First-principles data

Task: estimate the HSE06 + SOC result for electrons in Sr2TaO3N [Cmcm].
Answer: highest power factor normalised by the relaxation time at 300 K 9.6 ×10¹⁰ W/(m K² s), highest power factor normalised by the relaxation time at 600 K 18 ×10¹⁰ W/(m K² s) and highest power factor normalised by the relaxation time at 900 K 27 ×10¹⁰ W/(m K² s)

Task: estimate the r²SCAN+rVV10 result for Y3AuTe2 [Fddd].
Answer: mean atoms-in-molecules (AIM) charge on Y 1.73 e, mean atoms-in-molecules (AIM) charge on Au -2.24 e and mean atoms-in-molecules (AIM) charge on Te -1.47 e

Task: estimate the HSE result for the barium manganese cobalt phosphide BaMnCoP₂ [I4̄m2] (remark: doubtful: the cells may be in different spin or electronic states, so their differences needn't come from the stated change).
Answer: volume 17.6 Å^3/atom

Q: What does r²SCAN give for the Ag-Au-Al compound AgAu₅Al₄ [Immm]?
A: The mean Bader atomic volume of silver is 16.3 Å³, the mean Bader atomic volume of gold is 25.0 Å³ and the mean Bader atomic volume of aluminum is 8.6 Å³.

Q: What does r²SCAN give for the Sc-Au-Sn compound Sc₂Au₂Sn [P4/mbm]?
A: The mean Bader atomic volume of scandium is 11.2 Å³, the mean Bader atomic volume of gold is 26.4 Å³ and the mean Bader atomic volume of tin is 26.7 Å³.

Task: estimate the r²SCAN result for the (101) surface of Ti4C2O [C2/m].
Answer: surface energy per unit area 2.02 J m-2

Task: estimate the r²SCAN result for ordered In₀.₂Ga₀.₈ [Fmmm].
Answer: calculated electronic band gap 0.00 eV

Task: estimate the r²SCAN result for Zr6InSn [P-6m2].
Answer: modulus of elasticity in shear 34.0 GPa, elastic modulus 92.0 GPa, Poisson's coefficient ν 0.35, D_calc 7.24 g cm⁻³, bulk modulus (K) 103 GPa and elastic anisotropy (universal index) 1.2

Task: estimate the r²SCAN result for Nb3AsN [Cmcm].
Answer: CIELAB lightness 79, CIELAB a* (+ red, − green) 0.00, yellowness (b*) 0.00 and C* (CIELAB color) 0.00

Q: What does r²SCAN+rVV10 give for the bismuth zirconium selenide BiZr₂Se₆ [C2/m]?
A: The calculated Eg (1L) is 0.00 eV.

Q: What does r²SCAN give for Sc₂TeO₆ [P4₂/mnm]?
A: The bulk-to-shear modulus ratio is 1.97, the longitudinal sound velocity is 8.05 km s⁻¹, the transverse sound velocity is 4.43 km s⁻¹, the mean sound velocity vm is 4.94 km s⁻¹, the Debye temperature TD is 646 K and the κL,min is 1.8 W/(m K).

Task: estimate the GGA-PBEsol result for the (112̄0) surface of Ag-Cu compound Ag₅Cu₃ [R3m] (slab thickness = 5.6 Å).
Answer: surface energy per unit area 1.28 J m-2

Task: estimate the r²SCAN result for YbCoGa5 [P4/mmm].
Answer: worst-axis ρ0λ 24.1 ×10⁻¹⁶ Ω m²

Task: estimate the r²SCAN+U result for the copper cobalt fluoride CuCoF₄ [I4/mcm].
Answer: saturation magnetic polarisation Js 0.37 T

Task: estimate the r²SCAN+rVV10 result for NbIr (101) [P4/mmm] grown on Mg (0001) [P6₃/mmc].
Answer: work of separation 2.48 J m-2, shortest interfacial contact distance 2.57 Å and ΔΦ (NbIr relative to Mg) 0.503 eV

Q: What does r²SCAN with HSE06 band edges give for Fe on Sc's site in SrSc2O4 [Pnma] (site 4c at 0.07 0.25 0.39) (remark: further charges may be stable)?
A: The zero-phonon line for hole capture in charge state -1 is 3.28 eV, the relaxation energy for hole capture in charge state -1 is 0.98 eV, the average phonon energy for hole capture in charge state -1 is 59 meV, the lower bound on the HR factor for hole capture at charge -1 is 16.5, the ΔEb (classical, nonradiative hole capture, q = -1) is 1.34 eV and the photoluminescence peak energy for radiative recombination of a valence-band hole with the defect in charge state -1 is 2.30 eV.